Simulation summary

## Rb2TcF6 in P-3m1
DFT-r2SCAN results
average vibrational frequency of the rubidium atoms: 80 cm⁻¹
average vibrational frequency of the technetium atoms: 264 cm⁻¹
average vibrational frequency of the fluorine atoms: 284 cm⁻¹

## silver hexaselenohypodiphosphate in #19, O dopant on a Se site, Wyckoff site 4a, x = 0.24, y = 0.2, z = 0.79
r²SCAN with HSE06 band edges results
free-to-bound emission linewidth at 300 K (hole capture in charge state -2): 0.35 eV

## Mn<sub>4</sub>FeNi<sub>5</sub> in #12, neutral Ni vacancy defect (site 3 of 3), 30-atom host supercell, chemical potentials taken from the elemental phases
DFT-HSE06 results
remark: doubtful: it includes the strain energy of another functional's geometry
E<sub>form</sub>: 0.64 eV

## Sc<sub>8</sub>InS<sub>4</sub> in #87
DFT-r2SCAN results
elastic stiffness C16: 15.8 GPa